Ag(001) on Al-ended Nb2AlC(0001) (211 MAX structure)
functional: r²SCAN+rVV10
work of separation: 2.83 J/m2
work of adhesion Wad (at most 2γ_metal): 2.59 J/m2
θc: 0 °
interfacial distance: 2.04 Å

silver metagermanate (001) (P2_12_12_1)/Zn3Mo2O9(10-2) (P2_1/m) junction
functional: r²SCAN+rVV10
work of separation: 1.05 J/m2
shortest nearest-neighbor distance across the interface: 1.87 Å
interface dipole: 0.41 eV

P-3m1 Ni2In3(10-10) on P6/mmm LaZn5(10-10)
functional: r²SCAN+rVV10
work of separation: 3.34 J/m2
shortest nearest-neighbor distance across the interface: 2.37 Å
contact potential across the interface: 0.221 eV

indium(101)/lanthanum oxyorthosilicate (100) (X1 oxyorthosilicate structure) stack
functional: r²SCAN+rVV10
remark: this method failed a lab check: a work of adhesion's change between two substrates
work of separation: 0.860 J/m2
work of adhesion Wad (at most 2γ_metal): 0.859 J/m2

strontium cyanamide (11-20) (R-3m)/zinc cyanamide (110) (I-42d) junction
functional: r²SCAN+rVV10
work of separation: 1.11 J/m2
shortest nearest-neighbor distance across the interface: 1.99 Å
interface dipole: -1.95 eV

Hf5Ge3(10-10) (P6_3/mcm)/cobalt disilicide (111) (Fm-3m) junction
functional: r²SCAN+rVV10
work of separation: 3.81 J/m2
shortest nearest-neighbor distance across the interface: 2.57 Å
contact potential across the interface: -1.38 eV

niobium(110) (Im-3m)/Mg4Ta2O9(0001) (P-3c1) junction, lattice match 2
functional: r²SCAN+rVV10
remark: this method failed a lab check: work of separation
work of separation: 0.873 J/m2

Sr2SnS4(100) (Ama2)/zinc sulfide (110) (F-43m) junction
functional: r²SCAN+rVV10
work of separation: 0.51 J/m2
shortest nearest-neighbor distance across the interface: 2.35 Å
interface dipole: -1.43 eV

magnesium selenide (100) (Fm-3m)/InSbS3(001) (Pnma) junction
functional: r²SCAN+rVV10
work of separation: 0.326 J/m2
shortest nearest-neighbor distance across the interface: 2.68 Å
interface dipole: -0.0461 eV

VRh3(110) (Pm-3m)/lutetium stannate (110) (Fd-3m) junction
functional: r²SCAN+rVV10
remark: this method failed a lab check: work of separation
work of separation: 2.26 J/m2

molybdenum ditelluride (001) (P2_1/m)/niobium(110) (Im-3m) junction
functional: r²SCAN+rVV10
work of separation: 1.80 J/m2
shortest nearest-neighbor distance across the interface: 2.71 Å
contact potential across the interface: 0.07 eV

sodium chloride (100) (Fm-3m)/sodium azide (01-12) (R-3m) junction
functional: r²SCAN+rVV10
work of separation: 0.263 J/m2
shortest nearest-neighbor distance across the interface: 2.60 Å
interface dipole: 0.461 eV

zinc selenide (110) (F-43m)/lanthanum oxytelluride (101) (I4/mmm) junction
functional: r²SCAN+rVV10
work of separation: 0.32 J/m2
shortest nearest-neighbor distance across the interface: 3.14 Å
interface dipole: 0.85 eV

PtIn2(110) (Fm-3m)/ThGe(100) (Fm-3m) junction
functional: r²SCAN+rVV10
work of separation: 1.88 J/m2
shortest nearest-neighbor distance across the interface: 2.69 Å
contact potential across the interface: 0.64 eV

rhodium(100) (Fm-3m)/magnesium oxide (100) (Fm-3m) junction
functional: r²SCAN+rVV10
remark: this method failed a lab check: work of separation
work of separation: 1.08 J/m2

lead selenide (100) (Fm-3m)/boron phosphide (110) (F-43m) junction
functional: r²SCAN+rVV10
work of separation: 0.64 J/m2
shortest nearest-neighbor distance across the interface: 2.07 Å
interface dipole: -1.18 eV

indium(101)/titanium dioxide (001) (anatase structure) stack
functional: r²SCAN+rVV10
remark: this method failed a lab check: a work of adhesion's change between two substrates
work of separation: 0.67 J/m2
work of adhesion Wad (at most 2γ_metal): 0.67 J/m2
θc: 72 °

Pnnm CrB4(100) on P21/c SrBiO3(011)
functional: r²SCAN+rVV10
remark: this method failed a lab check: work of separation
work of separation: 3.65 J/m2

Fm-3m Ag(110) on P2/c MgWO4(110), fit 3
functional: r²SCAN+rVV10
remark: this method failed a lab check: work of separation
work of separation: 0.701 J/m2

barium zincate (0001) (P3_121)/4H silicon carbide (10-10) junction
functional: r²SCAN+rVV10
work of separation: 3.27 J/m2
shortest nearest-neighbor distance across the interface: 1.64 Å
interface dipole: -2.21 eV

rubidium oxide (110) (Fm-3m)/Ga2AsP(100) (P-4m2) [zincblende (110)] junction
functional: r²SCAN+rVV10
work of separation: 0.97 J/m2
shortest nearest-neighbor distance across the interface: 1.79 Å
interface dipole: -1.85 eV

aluminum nitride (11-20) (P6_3mc)/hafnium oxide (110) (Fm-3m) junction, lattice match 3
functional: r²SCAN+rVV10
work of separation: 2.08 J/m2
shortest nearest-neighbor distance across the interface: 1.76 Å
interface dipole: 1.65 eV

Rh(001) on MgSiN2(010) (β-NaFeO2 structure)
functional: r²SCAN+rVV10
remark: this method failed its lab check
work of separation: 2.61 J/m2
work of adhesion Wad (at most 2γ_metal): 2.61 J/m2
θc: 99 °

lithium phosphate (110) (Pnma)/zinc silicon nitride (120) (Pna2_1) junction, lattice match 3
functional: r²SCAN+rVV10
work of separation: 1.26 J/m2
shortest nearest-neighbor distance across the interface: 1.82 Å
interface dipole: -2.75 eV

HfIr3(110) (Pm-3m)/cobalt disilicide (110) (Fm-3m) junction
functional: r²SCAN+rVV10
work of separation: 5.11 J/m2
shortest nearest-neighbor distance across the interface: 2.35 Å
contact potential across the interface: -0.178 eV

silica(101) (P4_12_12)/selenium dioxide (100) (P4_2/mbc) junction
functional: r²SCAN+rVV10
work of separation: 2.11 J/m2
shortest nearest-neighbor distance across the interface: 1.66 Å
interface dipole: 0.76 eV

Cu6Sn5(110) (C2/c)/Ca2PI(10-11) (R-3m) junction
functional: r²SCAN+rVV10
remark: this method failed a lab check: work of separation
work of separation: 0.94 J/m2

zirconium disilicide (021) (Cmcm)/tungsten diselenide (0001) (P6_3/mmc) junction
functional: r²SCAN+rVV10
remark: this method failed a lab check: work of separation
work of separation: 0.35 J/m2

La3TaO7(001) (Cmcm)/gadolinium orthogallate (001) (Pnma) junction
functional: r²SCAN+rVV10
work of separation: 1.86 J/m2
shortest nearest-neighbor distance across the interface: 2.03 Å

P4/nmm LaCuOSe(102) on Pmc21 ScAlN2(110) [wurtzite (10-10)]
functional: r²SCAN+rVV10
work of separation: 1.37 J/m2
shortest nearest-neighbor distance across the interface: 1.80 Å
interface dipole: 0.25 eV

tantalum(110) (Im-3m)/CsCuO(110) (Cmcm) junction
functional: r²SCAN+rVV10
remark: this method failed a lab check: work of separation
work of separation: 0.44 J/m2

R-3m KYS2(10-14) on Fm-3m LiF(100)
functional: r²SCAN+rVV10
work of separation: 0.436 J/m2
shortest nearest-neighbor distance across the interface: 2.38 Å
interface dipole: 0.792 eV